Calculated properties

Q: What does DFT-HSE06 give for InCr5Se8 (F-43m)?
A: The calculated band gap is 0.19 eV.

Q: What does DFT-r2SCAN give for Ba2ScSnO6 (Fm-3m)?
A: The nearest neighbours (Sn–O) is 2.06 Å, the nearest neighbours (Sc–O) is 2.10 Å and the nearest neighbours (Ba–O) is 2.94 Å.

Q: What does r2SCAN+rVV10 give for C18H32Cl2N2O4 (P-1)?
A: The nearest neighbours (H–N) is 1.05 Å, the nearest neighbours (C–H) is 1.09 Å, the nearest neighbours (C–O) is 1.24 Å, the nearest neighbours (C–C) is 1.40 Å and the nearest neighbours (C–Cl) is 1.74 Å.

Task: estimate the DFT-r2SCAN result for La2GdB10O19 (C2).
Answer: net magnetic moment 0.25 μB per atom